* glassy Ga₀.₈₇Zn₀.₀₇Sn₀.₀₆O₁.₄₉₅: r2SCAN with HSE06's shift (remark: a learned potential made the glass) refractive index at 633 nm 1.906
* glassy Al₀.₃₇In₀.₃₅Sn₀.₂₈O₁.₆₄: r2SCAN with HSE06's shift (remark: a learned potential made the glass) refractive index at 633 nm 1.954